At the r2SCAN+rVV10 level, Ge2SiAs3 [C2/m] (at 600 K) shows a lattice thermal conductivity along the a axis within a single 100 nm grain of 1.4 W/m-K, a b-axis κph within one 100 nm crystallite of 9.8 W/m-K and a phonon thermal conductivity in the c direction inside one 100 nm grain of 2.0 W/m-K. At the rVV10 level, B2 RhAl [Pm-3m] shows a volume of 13.8 Å³ per atom.